Calculated properties

At the r²SCAN+U level, V<sub>7</sub>O<sub>13</sub> (P1) shows an average partial charge on vanadium by Bader partitioning of 2.14 e and an average partial charge on oxygen by Bader partitioning of -1.15 e.
At the DFT (r2SCAN) level, Zr<sub>5</sub>Co<sub>2</sub>Ga (I4/mcm) shows an average partial charge on zirconium by Bader partitioning of 1.13 e, an average partial charge on cobalt by Bader partitioning of -1.88 e and an average partial charge on gallium by Bader partitioning of -1.89 e.
At the DFT (r2SCAN) level, Ba2Au5Ge (Imm2) shows an average partial charge on barium by Bader partitioning of 1.40 e, an average partial charge on gold by Bader partitioning of -0.62 e and an average partial charge on germanium by Bader partitioning of 0.33 e.
According to DFT (r2SCAN), PtCu<sub>5</sub>Al<sub>6</sub> (Immm) has an average partial charge on platinum by Bader partitioning of -3.27 e, an average partial charge on copper by Bader partitioning of -1.36 e and an average partial charge on aluminum by Bader partitioning of 1.68 e.
According to DFT (r2SCAN), Ba<sub>2</sub>Zn<sub>3</sub>SnGe<sub>4</sub> (P-4m2) has an average partial charge on barium by Bader partitioning of 1.27 e, an average partial charge on zinc by Bader partitioning of 0.09 e, an average partial charge on tin by Bader partitioning of 0.06 e and an average partial charge on germanium by Bader partitioning of -0.71 e.
At the DFT (r2SCAN) level, Co<sub>2</sub>Pd<sub>2</sub>Pt (Immm) shows an average partial charge on cobalt by Bader partitioning of 0.54 e, an average partial charge on palladium by Bader partitioning of -0.22 e and an average partial charge on platinum by Bader partitioning of -0.64 e.
At the DFT (r2SCAN) level, AcScO2S (P4mm) shows an average partial charge on scandium by Bader partitioning of 2.04 e, an average partial charge on actinium by Bader partitioning of 2.18 e, an average partial charge on oxygen by Bader partitioning of -1.41 e and an average partial charge on sulfur by Bader partitioning of -1.40 e.
At the r²SCAN+rVV10 level, YInBr<sub>4</sub> (C2/m) shows an average partial charge on yttrium by Bader partitioning of 2.08 e, an average partial charge on indium by Bader partitioning of 0.75 e and an average partial charge on bromine by Bader partitioning of -0.71 e.
According to DFT (r2SCAN), La<sub>2</sub>Rh<sub>2</sub>Sb (Immm) has an average partial charge on lanthanum by Bader partitioning of 1.41 e, an average partial charge on rhodium by Bader partitioning of -1.06 e and an average partial charge on antimony by Bader partitioning of -0.70 e.
According to DFT (r2SCAN), Rb2AgPbF6 (Fm-3m) has an average partial charge on rubidium by Bader partitioning of 0.92 e, an average partial charge on silver by Bader partitioning of 1.01 e, an average partial charge on lead by Bader partitioning of 1.77 e and an average partial charge on fluorine by Bader partitioning of -0.77 e.
According to DFT (r2SCAN), Pr<sub>3</sub>Sn (Pm-3m) has an average partial charge on praseodymium by Bader partitioning of 0.62 e and an average partial charge on tin by Bader partitioning of -1.85 e.
At the DFT (r2SCAN) level, RhPt2Au (R-3m) shows an average partial charge on rhodium by Bader partitioning of 0.23 e, an average partial charge on platinum by Bader partitioning of -0.12 e and an average partial charge on gold by Bader partitioning of 0.01 e.
At the DFT (r2SCAN) level, lithium zinc gallium fluoride (LiZnGaF₆) (P4₂nm) shows an average partial charge on lithium by Bader partitioning of 0.92 e, an average partial charge on zinc by Bader partitioning of 1.54 e, an average partial charge on gallium by Bader partitioning of 2.21 e and an average partial charge on fluorine by Bader partitioning of -0.78 e.
At the r²SCAN+U+rVV10 level, CuAu2F8 (P-1) shows an average partial charge on copper by Bader partitioning of 1.48 e, an average partial charge on gold by Bader partitioning of 1.59 e and an average partial charge on fluorine by Bader partitioning of -0.58 e.
According to DFT (r2SCAN), Sr<sub>3</sub>RhAu<sub>2</sub> (Pnma) has an average partial charge on strontium by Bader partitioning of 1.32 e, an average partial charge on rhodium by Bader partitioning of -1.09 e and an average partial charge on gold by Bader partitioning of -1.43 e.
According to DFT (r2SCAN), Ag2Se (Fm-3m) has an average partial charge on silver by Bader partitioning of 0.32 e and an average partial charge on selenium by Bader partitioning of -0.64 e.
According to DFT (r2SCAN), PtCu<sub>4</sub>Ga (P-3m1) has an average partial charge on platinum by Bader partitioning of -0.86 e, an average partial charge on copper by Bader partitioning of 0.10 e and an average partial charge on gallium by Bader partitioning of 0.47 e.
At the DFT (r2SCAN) level, Cu<sub>2</sub>Zn<sub>7</sub>Ga<sub>2</sub> (C2/m) shows an average partial charge on copper by Bader partitioning of -0.26 e, an average partial charge on zinc by Bader partitioning of 0.11 e and an average partial charge on gallium by Bader partitioning of -0.11 e.
At the DFT (r2SCAN) level, VMnAl2 (F-43m) shows an average partial charge on vanadium by Bader partitioning of 0.30 e, an average partial charge on manganese by Bader partitioning of -0.75 e and an average partial charge on aluminum by Bader partitioning of 0.22 e.
At the DFT (r2SCAN) level, V<sub>3</sub>Fe<sub>3</sub>C (Fd-3m) shows an average partial charge on vanadium by Bader partitioning of 1.10 e, an average partial charge on iron by Bader partitioning of -0.46 e and an average partial charge on carbon by Bader partitioning of -1.91 e.
At the r²SCAN+rVV10 level, Sr5Al2Sb6 (Pbam) shows an average partial charge on strontium by Bader partitioning of 1.40 e, an average partial charge on aluminum by Bader partitioning of 1.50 e and an average partial charge on antimony by Bader partitioning of -1.67 e.
At the DFT (r2SCAN) level, Na<sub>4</sub>YSc<sub>3</sub>Se<sub>8</sub> (R-3m) shows an average partial charge on sodium by Bader partitioning of 0.86 e, an average partial charge on yttrium by Bader partitioning of 1.96 e, an average partial charge on scandium by Bader partitioning of 1.83 e and an average partial charge on selenium by Bader partitioning of -1.36 e.
At the DFT (r2SCAN) level, Zr<sub>2</sub>CoZn (Amm2) shows an average partial charge on zirconium by Bader partitioning of 1.31 e, an average partial charge on cobalt by Bader partitioning of -1.39 e and an average partial charge on zinc by Bader partitioning of -1.24 e.
At the r²SCAN+rVV10 level, C<sub>18</sub>H<sub>17</sub>ClN<sub>2</sub>O<sub>2</sub> (P-1) shows an average partial charge on carbon by Bader partitioning of 0.18 e, an average partial charge on hydrogen by Bader partitioning of 0.06 e, an average partial charge on oxygen by Bader partitioning of -1.02 e, an average partial charge on nitrogen by Bader partitioning of -0.96 e and an average partial charge on chlorine by Bader partitioning of -0.26 e.